Calculated properties

- alpha-nickel(II) sulfide: vdW-DF-cx G (polycrystalline average) 22.2 GPa, tensile modulus (isotropic) 63.6 GPa, ν (polycrystalline) 0.430, elastic constant C11 195 GPa, elastic constant C12 151 GPa, elastic constant C13 112 GPa
- Sb2O(SO4)(TeO3) (P-1, No. 2): r2SCAN E_hull 0.0 meV atom⁻¹, E_coh per atom 4.11 eV per atom, density ρ 4.78 g/cc, heat of formation with spin-orbit effects included -1.348 eV per atom
- ordered Mg0.5Zn0.5WN2 (P-3m1, No. 164): r2SCAN shifted to the HSE06 gap calculated absorption onset energy minus bandgap 1.40 eV, energy at which direct absorption first reaches 10 per micrometre 2.88 eV, optical absorption coefficient for vertical transitions at a wavelength of 589 nm 0.00 per μm, photovoltaic efficiency limit of a 0.5 μm film from direct optical transitions 3.7 %
- Sr3Ga2Si2 (Immm, No. 71): r2SCAN real part of the dielectric constant at a wavelength of 633 nm 11, ε″(633 nm) 13
- Sr2PdPtAs2 (Pc, No. 7): PBEsol formation energy -1.00 eV per atom
- CdGaSbSe(11-20) slab (R3m, No. 160), CdGaSbSe-terminated, with CdGaSbSe beneath, from the bulk band edges: r2SCAN+rVV10 surface ionisation energy 4.99 eV
- VMn2Si6 (C222): r2SCAN PDOS(EF) of vanadium 3d orbitals per eV per atom of V 0.21, PDOS(EF) of manganese 3d orbitals per eV per atom of Mn 0.21, PDOS(EF) of silicon 3p orbitals per eV per atom of Si 0.026
- TlInSiF6 (P3m1, No. 156): r2SCAN hole effective mass mh* in the (001) plane 2.6 m0, hole eff. mass (c direction) 26 m0
- sodium tetrachlorozincate (Na2ZnCl4) (Pnma, No. 62): r2SCAN conduction-band density-of-states effective mass 0.47 m0, conduction band effective density of states Nc at 300 K 8.1e+18 cm⁻³, gap to the next-higher conduction band 0.61 eV, mh* 3.7 m0, valence band DOS mass 4.4 m0, effective density of states for holes at T = 300 K 2.3e+20 cm⁻³
- BaZr4S8 (R-3m): r2SCAN+rVV10 formation energy -1.95 eV per atom
- Fd-3m LiZn(111) on P-6m2 WC(10-11): r2SCAN+rVV10 separation work 2.65 J m-2, closest atomic contact across the interface 2.05 Å, Φ(LiZn) − Φ(WC) -1.30 eV
- RbDy2CuSe4 (Cmcm, No. 63): r2SCAN+rVV10 shifted to the HSE06 gap long-wavelength limit of the optical refractive index n∞ 2.50, electronic part of the relative permittivity (εel) 6.26, index of refraction at 589 nm 2.74, long-wavelength Δn 0.116, optical birefringence at 589 nm 0.120, energy at which direct absorption first reaches 1 per micrometre 2.09 eV
- CsBa2Mn2F11 (I4/mmm, No. 139): r2SCAN+U cesium 5p occupation number per atom 6.0, band center ε_5p − E_VBM of occupied Cs states -6.29 eV, barium 5p occupation number per atom 6.0, band center ε_5p − E_VBM of occupied Ba states -10.85 eV, manganese 3d occupation number per atom 4.8, band center ε_3d − E_VBM of occupied Mn states -3.70 eV
- La6GeSi2Br3 (C2/m, No. 12): r2SCAN+rVV10 shortest La–Si distance 2.98 Å, shortest La–Ge distance 3.01 Å, shortest La–Br distance 3.24 Å
- Ba2Hf7O16 (R-3): GW (G0W0 from r2SCAN) calculated Eg (direct) 6.38 eV, quasiparticle renormalization factor Z at the VBM 0.77, spectral weight of the quasiparticle peak at the CBM 0.84, calculated Eg (with SOC) 6.11 eV, calculated min. direct gap (incl. SOC) 6.37 eV
- KLiPdCl6 (P312), (11-20) surface, 9.4 Å film: PBEsol E_surf 0.37 J m-2
- orthorhombic SiS2 (Ibam), at 600 K: r2SCAN+rVV10 lattice thermal conductivity κl in the c direction 16 W/mK
- AgW4N6 (Pmm2): r2SCAN formation energy -0.27 eV per atom
- Ba2BiInTe5 (Cmc21, No. 36): r2SCAN+rVV10 E_hull 0.0 meV atom⁻¹, E_coh per atom 3.64 eV per atom, density ρ 6.20 g/cc, heat of formation with spin-orbit effects included -1.146 eV per atom
- Sc4MgRhCu2 (R-3m, No. 166): r2SCAN L* 75, a* 1, yellowness (b*) 6, C*ab 7
- gadolinium aluminum garnet (Gd3Al5O12) (P-3m1, No. 164): r2SCAN formation energy -3.27 eV per atom
- ZnBe3O4 (I-42m, No. 121), at T = 600 K: r2SCAN lattice thermal conductivity κL 16 W/mK, isotopically pure lattice thermal conductivity 17 W/mK, lattice thermal conductivity at a grain size of 100 nm 11 W/mK, thermal diffusivity due to phonons 3.6 mm²/s, heat capacity at constant volume (Cv) 4.51 MJ/(m³ K), anharmonic linewidth/frequency (heat-capacity-weighted, %) 1.5
- Ca2Zn2Sn (Immm, No. 71): r2SCAN Zn–Zn nearest-neighbor distance 2.42 Å, shortest Zn–Sn distance 2.77 Å, shortest Ca–Zn distance 3.19 Å
- cobalt phosphosulfide (CoPS) (Pbca, No. 61): r2SCAN second-order elastic constant C11 398 GPa, second-order elastic constant C12 44.4 GPa, second-order elastic constant C13 45.0 GPa, second-order elastic constant C22 351 GPa, second-order elastic constant C23 43.7 GPa, second-order elastic constant C33 368 GPa
- Pd4Ag3Al (I4/mmm): MACE-MPA-0 (machine-learned potential) (remark: without LO-TO splitting) highest-frequency Γ mode without LO–TO splitting 209 1/cm
- AmTiO3Cl (C2/m, No. 12): HSE06 calculated energy gap 2.88 eV
- Pb2VO(AsO4)2 (P21/c, No. 14): r2SCAN+U abs(m_spin) on V (SOC) 0.74 μ_B, total spin moment M_spin with spin–orbit coupling (SOC) 1.00 μB per formula unit
- ordered W0.5Mo0.5Al (P4mm, No. 99): r2SCAN bulk modulus B 189 GPa
- Sr3Ga2N4 (C2/c): r2SCAN second-order elastic constant C46 13.3 GPa
- ZnIn2TeS3 (P2/m, No. 10): r2SCAN+rVV10 vibrational Helmholtz energy A_vib at 50 K 31 meV atom⁻¹, vibrational Helmholtz energy A_vib at 100 K 26 meV atom⁻¹, vibrational Helmholtz energy A_vib at 200 K 5 meV atom⁻¹, vibrational Helmholtz energy A_vib at 298 K -26 meV atom⁻¹, vibrational Helmholtz energy A_vib at 600 K -165 meV atom⁻¹, vibrational Helmholtz energy A_vib at 1000 K -409 meV atom⁻¹
- Pt2AgZn (Pmm2, No. 25): PBEsol lowest Γ-point phonon frequency excluding acoustic modes (imaginary reported as negative) 78.17 1/cm, electron-phonon interaction constant lambda 0.186, 300 K electron mean free path 18.48 nm
- platinum tetrafluoride (PtF4) (Cmce, No. 64): HSE06 calculated Eg (direct) 1.94 eV, calculated Eg (with SOC) 2.05 eV, calculated min. direct gap (incl. SOC) 2.10 eV